{"formula": "ZrCoAu", "sg": "Cmcm", "xc": "r²SCAN", "net magnetic moment per formula unit [μB]": 0.00}
{"formula": "MnCr2As2", "sg": "P42/nmc", "xc": "r2SCAN+rVV10", "net magnetic moment per formula unit [μB]": 0.00}
{"formula": "Hg2PI", "sg": "Pmma", "xc": "HSE06+D3", "net magnetic moment per formula unit [μB]": 0.00}
{"formula": "Mn3Ba2O8", "sg": "C2/m", "xc": "r²SCAN", "net magnetic moment per formula unit [μB]": 0.00}
{"formula": "Ni4SiB", "sg": "Pnma", "xc": "r²SCAN", "net magnetic moment per formula unit [μB]": 0.00}
{"formula": "Rb2CuNiF6", "sg": "Fm-3m", "xc": "PBEsol+SOC", "remark": "another spin order may be lower", "net magnetic moment per formula unit [μB]": 1.01}
{"formula": "MnFeS3", "sg": "P21/m", "xc": "r²SCAN", "net magnetic moment per formula unit [μB]": 0.00}
{"formula": "Ru4PtPd4Co4", "sg": "I4/m", "xc": "BEEF-vdW", "remark": "another spin order may be lower", "net magnetic moment per formula unit [μB]": 7.20}
{"formula": "NbTa3", "sg": "Fm-3m", "xc": "r²SCAN", "net magnetic moment per formula unit [μB]": 0.00}
{"formula": "P4O7S", "sg": "P-1", "xc": "r2SCAN+rVV10", "net magnetic moment per formula unit [μB]": 0.00}
{"formula": "Al2ThSi2", "sg": "P-3m1", "xc": "r²SCAN", "net magnetic moment per formula unit [μB]": 0.00}
{"formula": "AlInBi2Se6", "sg": "Pm", "xc": "optB86b-vdW", "net magnetic moment per formula unit [μB]": 0.00}
{"formula": "2H-NbLiS2", "xc": "r2SCAN+rVV10", "net magnetic moment per formula unit [μB]": 0.00}
{"formula": "Cu4AgF8", "sg": "C2/m", "xc": "r²SCAN", "net magnetic moment per formula unit [μB]": 3.00}
{"formula": "VKCl3", "sg": "P63/mmc", "xc": "PBE+U", "net magnetic moment per formula unit [μB]": 0.00}
{"formula": "Bi2Pd3Sr", "sg": "C2/m", "xc": "r²SCAN", "net magnetic moment per formula unit [μB]": 0.00}
{"formula": "AuNi2MnN", "sg": "P4/mmm", "xc": "r²SCAN", "net magnetic moment per formula unit [μB]": 0.00}
{"formula": "Ta3FePd", "sg": "Cmme", "xc": "GGA-PBEsol", "remark": "another spin order may be lower", "net magnetic moment per formula unit [μB]": 1.62}
{"formula": "Nd5CSe4", "sg": "C2/m", "xc": "r²SCAN", "remark": "4f moments left out", "net magnetic moment per formula unit [μB]": 0.00}
{"formula": "MgMn3AsCl5", "sg": "P21/m", "xc": "r2SCAN+U+rVV10", "net magnetic moment per formula unit [μB]": 0.00}
{"formula": "MnRbCsCl4Br2", "sg": "I-4m2", "xc": "PBEsol+U", "remark": "another spin order may be lower", "net magnetic moment per formula unit [μB]": 3.00}
{"formula": "BaGaIO6", "sg": "P312", "xc": "HSE", "net magnetic moment per formula unit [μB]": 0.00}
{"formula": "Ru2LaLiO6", "sg": "P4/mmm", "xc": "optB88-vdW", "remark": "another spin order may be lower", "net magnetic moment per formula unit [μB]": 1.09}
{"formula": "CrTi3N4", "sg": "R-3m", "xc": "HSE", "remark": "another spin order may be lower", "net magnetic moment per formula unit [μB]": 1.93}
{"formula": "V2PO5", "sg": "C2/c", "xc": "PBE+U", "net magnetic moment per formula unit [μB]": 5.00}
{"formula": "Ba2FeTaO6 (barium iron tantalate)", "sg": "P4/mmm", "xc": "MS2", "remark": "not the ground state", "net magnetic moment per formula unit [μB]": 4.46}
{"formula": "VSc3O4Br4", "sg": "Fmm2", "xc": "PBEsol+SOC", "remark": "another spin order may be lower", "net magnetic moment per formula unit [μB]": 2.00}
{"formula": "Co5SiP2", "sg": "Pbam", "xc": "r2SCAN+rVV10", "net magnetic moment per formula unit [μB]": 3.16}
{"formula": "Sn3In3U2", "sg": "Pmmm", "xc": "r²SCAN", "net magnetic moment per formula unit [μB]": 0.00}
{"formula": "VNi2AgS4", "sg": "P-42m", "xc": "r2SCAN+rVV10", "remark": "other calculations of this phase find no net moment", "net magnetic moment per formula unit [μB]": 2.00}
{"formula": "PaH2", "sg": "Fm-3m", "xc": "r²SCAN", "net magnetic moment per formula unit [μB]": 0.00}
{"formula": "CdCuYP2", "sg": "P3m1", "xc": "r²SCAN", "net magnetic moment per formula unit [μB]": 0.00}